Crystal & Symmetry & System & Functional & Adsorption energy of whole N2 in r2SCAN [eV] \\
\hline
YPd4Si2 & P42/mnm & (211) surface & r²SCAN & -0.43 \\